Q: What does r²SCAN give for Y2Pd3GaSi4 (P-4m2, No. 115)?
A: The average atomic basin volume of yttrium from Bader analysis is 15.2 Å^3, the average atomic basin volume of palladium from Bader analysis is 20.6 Å^3, the average atomic basin volume of gallium from Bader analysis is 15.2 Å^3 and the average atomic basin volume of silicon from Bader analysis is 15.9 Å^3.

Q: What does r²SCAN give for Al2SnO4F2 (Pnma, No. 62) (remark: without LO-TO splitting)?
A: The highest-frequency Γ mode without LO–TO splitting is 854 1/cm.

Task: estimate the r²SCAN result for HoAu3 (Pmmn, No. 59).
Answer: shear modulus of elasticity 31.6 GPa, elastic modulus 87.1 GPa, Poisson coefficient 0.38, mass per unit volume 16.1 g cm⁻³, bulk modulus 116 GPa and A^U 0.71

Q: What does r²SCAN give for NaSbP2S6 (P21)?
A: The refractive index n for polarisation along θ = 50° from z, φ = 180° from x is 2.269, the refractive index for light polarized along the b axis is 2.341 and the refractive index n for polarisation along θ = 40° from z, φ = 0° from x is 2.391.

Q: What does r²SCAN give for glycine sodium nitrate (Cc, No. 9)?
A: The shear modulus of elasticity is 8.4 GPa, the elastic modulus is 22.4 GPa, the Poisson coefficient is 0.34, the mass per unit volume is 1.80 g cm⁻³, the bulk modulus is 22.1 GPa and the A^U is 1.1.

Q: What does r²SCAN give for PdTa2S4Se2 (C2/m, No. 12) (remark: doubtful: it includes the strain energy of another functional's geometry)?
A: The formation energy from the elements is -0.93 eV atom⁻¹.

Q: What does r²SCAN give for RaCo2N2 (I4/mcm, No. 140)?
A: The principal component of the electric field gradient at the radium site is -19.7 ×10²¹ V/m², the (V_xx − V_yy)/V_zz at the Ra site is 0.05, the principal component of the electric field gradient at the cobalt site is -3.42 ×10²¹ V/m², the (V_xx − V_yy)/V_zz at the Co site is 0.28, the Co quadrupolar coupling constant C_Q (absolute value) is 34.8 MHz and the highest ν_NQR(Co) is 7.39 MHz.

Task: estimate the HSE result for InSn2Bi (I-42d, No. 122).
Answer: theoretical band gap including spin-orbit coupling 0.00 eV

Task: estimate the r²SCAN result for Sr2Ti2As2OF2 (I4/mmm).
Answer: pressure coefficient of the band gap dE_g/dP -4.4 meV/GPa, theoretical change in band gap per unit volumetric strain 0.34 eV, theoretical direct-gap volume deformation potential a_V 0.23 eV, logarithmic volume derivative of the magnetic moment 1.03 and bulk modulus 75.8 GPa

Task: estimate the r²SCAN+rVV10 result for MnRhBi2Sb (Cmmm) (remark: with spin-orbit coupling).
Answer: energy above the lowest-energy combination of other phases 125 meV/atom

Q: What does r²SCAN give for CuSbOS (P4/nmm, No. 129)?
A: The average electron effective mass is 0.31 m₀.

Task: estimate the HSE result for K4NiF6 (R-3c, No. 167).
Answer: magnitude of the largest Ni magnetic moment within atomic spheres 1.76 μB

Q: What does r²SCAN give for palladium disulfide (Pnnm, No. 58)?
A: The DOS(E_F) is 0.48 per eV per atom.

Task: estimate the PET-OMat-S (machine-learned potential) result for HfCo2Cu (P4/mmm, No. 123).
Answer: cell volume per atom 13.0 Å^3/atom

Q: What does r²SCAN give for LaPt2Si3 (I4/mmm, No. 139)?
A: The plasma energy ħω_p is 3.85 eV, the rms Fermi velocity ⟨v_F²⟩^(1/2) is 4.27 ×10⁵ m/s, the ρ·λ is 15.3 ×10⁻¹⁶ Ω m², the lowest Drude plasma frequency is 2.82 eV, the largest intraband plasma frequency is 4.27 eV and the product of resistivity and electron mean free path along the most favourable axis is 12.8 ×10⁻¹⁶ Ω m².

Q: What does r²SCAN give for ZrTi2AgN (P4/mmm, No. 123)?
A: The formation energy from the elements is -0.85 eV atom⁻¹.

When the (110) surface of GaAs (F-43m) is measured, the surface ionisation energy is 5.5 eV (zinc blende, single crystal, (110) face, cleaved in UHV).
Q: What does r²SCAN give for zinc-blende gallium arsenide (110) (GaAs termination above GaAs, from the bulk band edges)?
A: The VBM depth below vacuum is 5.12 eV.

Q: What does r²SCAN + spin-orbit coupling give for cobalt phosphoselenide (Pca21, No. 29)?
A: The valence-band spin splitting is 43 meV and the conduction band spin-splitting energy is 10 meV.

Task: estimate the r²SCAN result for Sr4AlSn3 (Pmm2, No. 25).
Answer: imaginary dielectric function ε_2 (interband only) at 3 eV 11 and imaginary dielectric function ε_2 (interband only) at 5 eV 5.4

Task: estimate the r²SCAN+rVV10 result for Cs2TcCl2F4 (C2/m).
Answer: Néel temperature 1.9 K, magnetic transition temperature (MFA) 2.9 K, paramagnetic Curie temperature θ_p -3.4 K, energy span of the magnon dispersion 0.60 meV, maximum magnon velocity 0.42 km s⁻¹ and slowest magnon speed 0.17 km s⁻¹

Task: estimate the r²SCAN result for the (C_{S}–Se_{S}) defect complex in molybdenite (molybdenum disulfide) (P63/mmc, No. 194) (remark: C_S–Se_S(-1) has its parts in two layers; C_S–Se_S(-2) has its parts in two layers).
Answer: trap level E_t − E_v (-1/-2) 1.06 eV

Task: estimate the r²SCAN result for Rb2K2Hg2O (C2/m, No. 12).
Answer: unscreened free-electron (Drude) plasma energy 2.03 eV, minimum Drude plasma frequency over polarization directions 0.84 eV, lowest-energy plasmon 2.38 eV, photon-energy span of the clear window above the plasmon 0.00 eV, solar absorptance at zero transmittance 63 % and luminous transmittance T_lum for a 10 nm thin film 69 %

Task: estimate the HSE result for CaCr4S8 (R-3m, No. 166).
Answer: theoretical band gap E_g 0.00 eV

Task: estimate the r²SCAN+U result for Mn2P5O16 (P2/c, No. 13).
Answer: single-crystal elastic constant C44 29.6 GPa, single-crystal elastic constant C55 40.4 GPa, single-crystal elastic constant C66 34.3 GPa, single-crystal elastic constant C15 -5.5 GPa, single-crystal elastic constant C25 -9.5 GPa and single-crystal elastic constant C35 4.0 GPa

Task: estimate the HSE result for CsRbGeO2Se (C2/m, No. 12).
Answer: theoretical band gap E_g 3.83 eV

Q: What does r²SCAN give for TiCrAl6 (P4/mmm, No. 123)?
A: The single-crystal elastic constant C11 is 196 GPa, the single-crystal elastic constant C12 is 81.1 GPa, the single-crystal elastic constant C13 is 50.4 GPa, the single-crystal elastic constant C33 is 232 GPa, the single-crystal elastic constant C44 is 103 GPa and the single-crystal elastic constant C66 is 128 GPa.

Task: estimate the r²SCAN result for HfO2 (C2/m).
Answer: average electron effective mass 2.30 m₀

Q: What does HSEsol give for Hg3AuSi2OF13 (P1, No. 1)?
A: The theoretical minimum vertical gap between the valence and conduction bands is 2.69 eV, the theoretical band gap including spin-orbit coupling is 2.38 eV, the mass per unit volume is 6.82 g cm⁻³ and the energy above the lowest-energy combination of other phases is 87 meV/atom.

Q: What does HSE give for SrNiAuCd (R3m)?
A: The average DOS within approximately ±0.2 eV of the Fermi level is 0.380 states/eV per atom and the mean carrier speed at the Fermi energy is 6.967 10⁵ m/s.

Task: estimate the r²SCAN result for strontium metaborate (Pbcn, No. 60).
Answer: Sr-projected mean phonon frequency 140 1/cm, B-projected mean phonon frequency 909 1/cm and O-projected mean phonon frequency 515 1/cm

Q: What does r²SCAN give for CoRh4Ga3 (Pmmm, No. 47)?
A: The cell volume per atom is 13.3 Å^3/atom.

Q: What does r²SCAN give for Sc2Cu2Zn15 (R-3m, No. 166)?
A: The closest Zn–Zn contact distance is 2.48 Å, the closest Cu–Cu contact distance is 2.58 Å and the d_NN(Sc–Cu) is 2.96 Å.